BiI3 (bismuth iodide) in #182 | DFT-PBE | net magnetic moment: 0.00 μB per formula unit